Simulation summary

NaSrN in I4mm; DFT (LDA); mean electron mass 0.14 electron masses
RuBiO4 in C2/c; DFT-r2SCAN; largest atomic moment 1.35 μB; magnetisation 0.00 T; lead of parallel spins over the best other order -176 meV per magnetic atom
ordered In0.5Al0.5Te in I4/mcm, n-type carriers; HSE06+SOC; Seebeck coefficient at 300 K (doping 1e+18 per cm³) -288 μV/K; Seebeck coefficient at 300 K (doping 1e+19 per cm³) -190 μV/K; Seebeck coefficient at 300 K (doping 1e+20 per cm³) -67 μV/K
Mg4AgZn in I422; DFT-r2SCAN; absorption of a small sphere in water (400 to 700 nm) 8.9 μm²/μm³; absorption of a small sphere in water (700 to 1350 nm) 1.4 μm²/μm³
Hg2Cd4S3Te3 in Cm; Stillinger-Weber (force field); volume 29.1 Å³ per atom
Ba6Ge2NF in P21/c, electrons; HSE06+SOC; Seebeck coefficient at 300 K (doping 1e+18 per cm³) -418 μV/K; Seebeck coefficient at 300 K (doping 1e+19 per cm³) -227 μV/K; Seebeck coefficient at 300 K (doping 1e+20 per cm³) -83 μV/K; Seebeck coefficient at 300 K (doping 1e+21 per cm³) -40 μV/K
Zn2Au in Cmcm; DFT-r2SCAN; reflectance (450 nm) 65 %; reflectance (550 nm) 60 %; reflectance (633 nm) 70 %; reflectance (650 nm) 71 %
Cu3Au-type Mn3Ge, +2% biaxial strain parallel to (001); DFT-HSE06 (remark: doubtful); lowest optical phonon at the zone centre (negative if imaginary) 138.5 cm⁻¹
β-AuSe; r2SCAN+SOC (remark: The undoped crystal's own electrons and holes change the coefficient by 10 μV/K or more up to 10²⁰ per cm³ at 300 K, up to 10²⁰ at 600 K and up to 10²⁰ at 900 K, and the second set's often at heavier doping and lower temperature too. Those values, of which some even have their sign reversed, hang on the overlap, and on giving electrons and holes the same relaxation time. r2SCAN can close a real gap. HSE06 gives these bands a gap of 0.15 eV); undoped Seebeck coefficient (third, 300 K) 103 μV/K; undoped Seebeck coefficient (third, 600 K) 81 μV/K; undoped Seebeck coefficient (third, 900 K) 57 μV/K
SnMgAsP in Cc; DFT-r2SCAN; net moment 0.00 μB per atom
Zr13Mg3 in Amm2; DFT-r2SCAN (remark: metallic, and in good metals electrons carry most of the heat); bulk over shear modulus 2.28; longitudinal sound speed 4.75 km/s; transverse sound speed 2.50 km/s; mean sound speed 2.80 km/s; Debye temperature 292 K; minimum lattice thermal conductivity 0.67 W/(m K)
FeBiO4 in I41/a; r2SCAN+U shifted to the HSE06 gap; refractive index at long wavelengths 2.90; electronic permittivity 8.40; refractive index at 589 nm 3.24; birefringence at long wavelengths 0.040; birefringence at 589 nm 0.701; onset of direct absorption at 1 per μm 1.03 eV
GaMg2AgTe4 in I-42m; DFT-HSE06; electronic permittivity 6.44; refractive index 2.54; birefringence 0.040; reflectance below the gap 0.189; electronic polarisability 39.1 Å³ per formula unit
Sc2SiO5 in I41/amd; DFT-r2SCAN; mean Bader basin volume (Sc) 8.4 Å³; mean Bader basin volume (Si) 2.9 Å³; mean Bader basin volume (O) 15.9 Å³
CdSrB2O5 in C2/c; DFT-HSE06; theoretical least direct gap 5.10 eV; theoretical band gap with spin-orbit coupling 5.10 eV
Mn2Na3SbO6 in C2/m; r2SCAN+SOC; magnetic anisotropy constant 0.091 MJ/m³; magnetic anisotropy energy 0.040 meV per magnetic atom
TiNiSi-type RuScSi; DFT-r2SCAN; nearest neighbours (Ru–Si) 2.42 Å; nearest neighbours (Sc–Ru) 2.81 Å
ordered Mg0.25Hg0.75Te in P-43m, Hg on the Te site, defect formation energy minimized over growth conditions; r2SCAN+rVV10 with HSE06 band edges; formation energy with Fermi level at valence band top (charge +2) 0.27 eV; formation energy with Fermi level at valence band top (charge 0) 1.33 eV; formation energy with Fermi level at valence band top (charge -1) 2.72 eV; formation energy with Fermi level at valence band top (charge -2) 3.45 eV
Fe2CuAl3 in P4/mmm, +0.75% uniaxial strain along [110]; DFT-PBEsol; lowest optical phonon at the zone centre (negative if imaginary) 148.5 cm⁻¹
SrSi2S5 in I-42d; DFT-r2SCAN; net moment 0.00 μB per atom
IrCo in Pmmn; DFT-r2SCAN; bulk modulus 279 GPa
SnPd6V in P4/mmm; DFT-r2SCAN (remark: metallic, and in good metals electrons carry most of the heat); bulk over shear modulus 2.50; longitudinal sound speed 4.94 km/s; transverse sound speed 2.52 km/s; mean sound speed 2.82 km/s; Debye temperature 339 K; minimum lattice thermal conductivity 0.90 W/(m K)
2D heterostructure GeS/GaSe; HSE06 with r2SCAN's spin-orbit shift; theoretical lower sheet's gap 2.983 eV; theoretical upper sheet's gap 2.380 eV
SnAg5Sc6 in Immm; DFT-r2SCAN; states at the Fermi level 0.71 per eV per atom